DFT results

Task: estimate the r²SCAN result for eitelite Na$_2$Mg(CO$_3$)$_2$.
Answer: formation enthalpy -2.04 eV atom⁻¹